Formula; Space group; System; Functional; Result
YCu3Pd4O12; Im-3, cubic; -; r2SCAN+U; DOS at the Fermi level 0.24 per eV per atom
YbIrIn5; P4/mmm, tetragonal; (001)-oriented surface, terminated by a half layer of Ir over 2 In; DFT-r2SCAN; outward relaxation of surface Ir atoms relative to the slab center -0.86 Å
BaSn2S3; P2_1/m, monoclinic; free holes; r2SCAN with spin–orbit coupling; "Seebeck coefficient at 600 K and a carrier concentration of 1e+18 cm⁻³ 559 μV K⁻¹; Seebeck coefficient at 600 K and a carrier concentration of 1e+19 cm⁻³ 362 μV K⁻¹; Seebeck coefficient at 600 K and a carrier concentration of 1e+20 cm⁻³ 173 μV K⁻¹"
NiRhCu3; Cc, monoclinic; -; DFT-r2SCAN; "electric field gradient Vzz at Ni -3.08 ×10²¹ V/m²; ηQ(Ni) 0.42; unsigned quadrupole coupling constant (QCC) of Ni 12.1 MHz; highest-frequency Ni NQR line 6.21 MHz; electric field gradient Vzz at Rh -5.00 ×10²¹ V/m²; ηQ(Rh) 0.18"